Simulation summary

We ran DFT-r2SCAN on Sr2ZnNbO6 (space group P21/c) and found that its magnetic moment per atom is 0.10 Bohr magnetons per atom.

We ran DFT-r2SCAN on B8MnRe (space group P2/m) and found that its formation energy per atom is -0.15 eV atom⁻¹.

We ran DFT-r2SCAN on O5Rb4Rh (space group I4) and found that its CBM effective mass is 26.00 m_0.

We ran r2SCAN+rVV10 shifted to the HSE06 gap on C6H2Cl4 (space group P2_1/c) and found that its n (λ = 589 nm, E at 21° to a) is 1.59, its index of refraction for b-polarized light (589 nm) is 2.04 and its n at 589 nm along the indicatrix axis 34° from the crystallographic c axis is 2.06.

We ran DFT-r2SCAN on Cu2NiSc8 (space group C2/m) and found that its shortest Sc–Cu distance is 2.57 Å and its shortest Sc–Ni distance is 2.69 Å.

We ran DFT-r2SCAN on Sr3Mg4Sn4 (space group Immm) and found that its reflectance at 450 nm is 62 %, its reflectance at 550 nm is 59 %, its reflectance at 633 nm is 54 % and its reflectance at 650 nm is 53 %.

We ran r2SCAN+rVV10 on a P-62m TaN (11-20)/Fm-3m TbAs (100) junction and found that its shortest film–substrate distance is 2.53 Å.

We ran MEAM (force field) on L10 CoPt (space group P4/mmm) (+1% uniaxial strain along [001]) and found that its minimum optical phonon frequency ω_min at the Γ point (imaginary modes negative) is 173.8 cm⁻¹.

We ran DFT-r2SCAN on Al16La2Ni9 (space group Immm) and found that its DOS at E_F is 0.31 per eV per atom.

When PdNiSi2 (space group Pmn21) is calculated with DFT-r2SCAN, the room-temperature resistivity is 13.7 μΩ-cm.

When Se3Y2 (space group Fddd) (at 300 kelvin) is calculated with r2SCAN+rVV10, the phonon thermal conductivity is 3.5 W/m·K, the lattice thermal conductivity without isotope scattering is 3.6 W/m·K, the lattice thermal conductivity at a grain size of 100 nm is 2.1 W/m·K, the lattice heat diffusivity is 2.6 mm²/s, the heat capacity at constant volume (C_v) is 1.39 MJ/(m³ K) and the anharmonic linewidth/frequency (heat-capacity-weighted, %) is 0.93.

We ran HSE12 on Zn2Ga2O5 (space group R3m) and found that its calculated band gap is 3.58 eV.

When Ti5Co2ZnC5 (space group P4/mmm) is calculated with DFT-r2SCAN, the magnetic moment per atom is 0.00 Bohr magnetons per atom.

We ran r2SCAN+rVV10 with HSE06 band edges on Pm-3m TbZn (110)/Fm-3m MgO (100) (remark: this method failed a lab check: a barrier's change between two metals on one substrate; 4f levels left out) and found that its n-type Schottky barrier is 2.12 eV and its p-type Schottky barrier is 4.57 eV.

We ran DFT-r2SCAN on BeZnTe2 (space group P-4m2) (+1.5% uniaxial strain along [001]) and found that its cell parameter a is 4.132 Å, its unit-cell edge length c is 6.015 Å, its mass per unit volume is 5.328 g/cc, its average nearest-neighbor distance ⟨d_NN⟩ is 2.522 Å, its min. Te–1NN distance is 2.486 Å and its first-shell Te bond distance (max.) is 2.629 Å.

When InS (space group R-3m) is calculated with r2SCAN+rVV10 shifted to the HSE06 gap, the calculated energy difference ΔE (absorption onset minus band gap) is 0.07 eV, the direct absorption edge (α = 10 μm⁻¹) is 3.42 eV, the direct contribution to the absorption coefficient at 589 nm is 2.3 per μm and the ideal solar cell efficiency η (thickness L = 0.5 μm, direct absorption) is 25.9 %.

When In2SiTe (space group I-42d) is calculated with r2SCAN + SOC, the valence-band split-off energy is 0.40 eV, the SOC-induced valence-band spin splitting is 0.00 meV, the spin-splitting parameter α of the valence band is 0.20 eV Å, the conduction band spin-splitting energy is 0.00 meV and the conduction band spin splitting parameter α_c is 0.20 eV Å.

We ran DFT-r2SCAN on CuGa2Y2 (space group P4/mbm) and found that its ε″ (interband, 0.5 eV) is 49, its ε″ (interband, 0.75 eV) is 40, its ε″ (interband, 1 eV) is 30, its ε″ (interband, 1.25 eV) is 30, its ε″ (interband, 1.5 eV) is 29 and its ε″ (interband, 2 eV) is 14.

We ran DFT-r2SCAN on HfPdPtGa (space group F-43m) and found that its volume per atom is 16.4 Å3/atom.

We ran r2SCAN+rVV10 on ordered GeSe0.875S0.125 (space group P-1) and found that its √⟨u_a²⟩ of Ge at 298 K is 0.116 Å, its root-mean-square displacement of germanium atoms along b at 298 K is 0.116 Å, its r.m.s. amplitude of thermal vibration of Ge along the c-axis at T = 298 K is 0.126 Å, its √⟨u_a²⟩ of Se at 298 K is 0.107 Å, its root-mean-square displacement of selenium atoms along b at 298 K is 0.107 Å and its r.m.s. amplitude of thermal vibration of Se along the c-axis at T = 298 K is 0.119 Å.

When LuScCCl2 (space group P3m1) is calculated with r2SCAN+rVV10 shifted to the HSE06 gap, the n(0) is 2.58, the electronic dielectric constant is 6.64, the 589 nm refractive index is 3.03, the long-wavelength refractive-index anisotropy is 0.314, the optical birefringence at 589 nm is 0.688 and the direct absorption edge (α = 1 μm⁻¹) is 1.91 eV.

When Br4CuNa3 (space group I-42m) is calculated with r2SCAN+rVV10, the density of states effective mass for electrons is 0.36 m_0, the effective conduction band density of states (300 K) is 5.4e+18 cm⁻³, the spacing of the two lowest CBs is 1.76 eV, the m_h* is 46 m_0, the valence-band density-of-states effective mass is 33 m_0 and the effective density of states at the valence band edge at room temperature is 4.8e+21 cm⁻³.

We ran DFT-r2SCAN on IrPdRe6 (space group P-6m2) and found that its calculated SOC-corrected band gap is 0.00 eV.

When TiSn3C4 (space group P3m1) is calculated with PET-OMAD-S (machine-learned potential), the minimum optical phonon frequency ω_min at the Γ point (imaginary modes negative) is 66.78 cm⁻¹, the average κ_L at room temperature is 75.85 W/m·K, the κ_ph(300 K) perpendicular to the c axis is 93.91 W/m·K, the lattice contribution to the c-axis thermal conductivity at room temperature is 39.74 W/m·K and the average lattice thermal conductivity of the isotopically pure crystal at room temperature is 103.5 W/m·K.